InAl3B2As6 (P3m1); DFT (r2SCAN); cell volume V: 247.5 Å³; number of formula units Z: 1
InGaAl4P4As2 (C2, No. 5); DFT (r2SCAN); cell volume V (Z = 2): 529.2 Å³
wurtzite-derived Zn2PN3; PET-OMAD-S (machine-learned potential); cell volume V: 249.9 Å³; number of formula units Z: 4; volume per atom: 10.41 Å³
Na2ReO3 (P63/mcm); r2SCAN+rVV10; cell volume V (24 atoms): 317.0 Å³
AgNiP (I4/mmm, No. 139); DFT (PBEsol); cell volume V: 165.8 Å³; number of atoms in the cell: 12; volume per atom: 13.82 Å³
Cs2Cd3Zr2S8 (P-1, No. 2); DFT (PBEsol); cell volume V: 424.6 Å³; number of atoms in the cell: 15; volume per atom: 28.31 Å³
Li2BaCaH6 (R3, No. 146); DFT (r2SCAN); cell volume V (hexagonal axes): 343.2 Å³; number of atoms in the cell: 30
Cd2Al2Te5 (C2); HSE06+D3; cell volume V (18 atoms): 560.0 Å³
U6Co (I4/mcm, No. 140); DFT (r2SCAN); cell volume V (Z = 4): 539.0 Å³
TiAu4 (I4/m, No. 87); PET-OMat-S (machine-learned potential); cell volume V: 172.7 Å³; number of atoms in the cell: 10; volume per atom: 17.27 Å³
TiNb2 (I4/mmm); PET-OMat-S (machine-learned potential); cell volume V (6 atoms): 107.7 Å³; volume per atom: 17.95 Å³
NaCl-type thallium iodide; DFT (PBE); cell volume V (Z = 4): 361.9 Å³; volume per atom: 45.23 Å³
Fe5Ge3 (Im-3m); PET-OMat-S (machine-learned potential); cell volume V: 186.2 Å³; number of formula units Z: 2
GeIr2O7 (C2/c, No. 15); DFT (r2SCAN); cell volume V (Z = 4): 407.2 Å³
Ba2YInTe5 (Cmc2_1, No. 36); hybrid DFT (HSE06); cell volume V (Z = 4): 1330 Å³
PdPbSi (P213); DFT (r2SCAN); cell volume V (12 atoms): 257.8 Å³
BiSbP2O10 (P-1, No. 2); DFT (PBEsol); cell volume V: 189.3 Å³; number of formula units Z: 1; volume per atom: 13.52 Å³
Tl2HfBr2I4 (C2/m, No. 12); PET-OMat-S (machine-learned potential); cell volume V (Z = 2): 755.5 Å³
Co3Mn2Ru2Ni (P-4m2, No. 115); DFT (PBEsol); cell volume V: 89.17 Å³; number of formula units Z: 1; volume per atom: 11.15 Å³
K4(CO3)(O2) (P-1, No. 2); DFT (PBEsol); cell volume V (Z = 2): 358.8 Å³; volume per atom: 17.94 Å³
TiPt3Cu2 (Cmmm, No. 65); DFT (r2SCAN); cell volume V: 167.6 Å³; number of atoms in the cell: 12
Nb3Te4 (P63/m); DFT (r2SCAN); cell volume V: 370.6 Å³; number of atoms in the cell: 14
ScZr2Ge6 (P6/mmm, No. 191); PET-OMat-S (machine-learned potential); cell volume V: 176.7 Å³; number of atoms in the cell: 9
CdHgSSe (Pmm2, No. 25); PET-MAD-S 1.6 (machine-learned potential); cell volume V (4 atoms): 110.0 Å³
theta-iron carbide; DFT (PBEsol); cell volume V (Z = 4): 144.0 Å³
silver tetraiodomercurate (Pmn2_1, No. 31); DFT (r2SCAN); cell volume V (14 atoms): 538.2 Å³; volume per atom: 38.44 Å³
MoCu (R-3m, No. 166); DFT (PBEsol); cell volume V (hexagonal axes): 81.78 Å³; number of atoms in the cell: 6
LaAu7O12 (Im-3, No. 204); DFT (r2SCAN); cell volume V: 506.3 Å³; number of formula units Z: 2
ScSnIO6 (P312, No. 149); DFT (r2SCAN); cell volume V: 127.8 Å³; number of atoms in the cell: 9; volume per atom: 14.20 Å³
LiPd2Al4 (R3m); DFT (r2SCAN); cell volume V (hexagonal axes, Z = 3): 324.4 Å³
NaTl2Bi (P4/mmm, No. 123); DFT (PBEsol); cell volume V: 112.6 Å³; number of formula units Z: 1; volume per atom: 28.15 Å³
LaSnO (P4/nmm, No. 129); HISS; cell volume V: 139.4 Å³; number of atoms in the cell: 6